Computed values

Formula & Symmetry & System & lab value & Theory & Remark & Surface energy γ [J m⁻²] \\
\hline
Ca₂SiO₄ (calcium orthosilicate) & Fd3̄m & (110)-oriented surface & - & r2SCAN meta-GGA & may be polar & 2.0 \\
Ba3Ga3N5 & P-1 & (10-1) surface & - & r2SCAN meta-GGA & - & 0.5 \\
Mo₁₅As₁₁ & Cm & (101̄)-oriented surface & - & r2SCAN meta-GGA & - & 1.1 \\
La2Cu3Ga & Fmmm & (111) surface, ending in CuGa over 2 La & - & r2SCAN meta-GGA & - & 0.9 \\
Ag2HgSI2 & Cmc21 & (310) surface & - & r2SCAN+rVV10 & - & 0.2 \\
Sc₃ZnGa₂ & P3̄m1 & (101̄8)-oriented surface & - & r2SCAN meta-GGA & - & 1.4 \\
BaLa₂Co₂ThO₈ & P4/mmm & (101)-oriented surface & - & r2SCAN meta-GGA & - & 0.9 \\
MgAl₂O₄ (magnesium aluminium oxide) & R3̄ & (022̄1)-oriented surface & MgAl2O4 (spinel, Fd-3m): mean surface energy 1.8 J/m² (surface enthalpy, average over faces, derived indirectly, oxide melt solution calorimetry) & r2SCAN meta-GGA & - & 1.7 \\
K₃Mo₂Br₉ & P6₃/m & (0001)-oriented surface, terminated by K over 3 Br & - & r2SCAN+U+rVV10 & - & 0.2 \\
NiCu & I4₁/amd & (001)-oriented surface, 15.7 Å thin film & - & HSE06 hybrid DFT & doubtful: it includes the strain energy of another functional's geometry & -0.3 \\
Ni₂Ga & P6₃/mmc & (0001)-oriented surface, nonmagnetic calculation & - & r2SCAN meta-GGA & perhaps lowered by a distortion & 1.8 \\
Zr2VMnGe2 & P-4m2 & (001) surface, 21.2 Å film & - & PET-OMat-S (machine-learned potential) & - & 1.5 \\
Zr₄N₅ & C2/m & (001)-oriented surface, 20.4 Å thin film & - & r2SCAN+rVV10 & - & 1.6 \\
NdCo2Ga5 & Immm & (103) surface, no spin & - & r2SCAN meta-GGA & - & 1.3 \\
TlBiSe2 & R-3m & (10-17) surface & - & r2SCAN+rVV10 & - & 0.4 \\
MgAl₃NOF₁₂ & Cm & (110)-oriented surface & - & r2SCAN+rVV10 & may be polar & 1.1 \\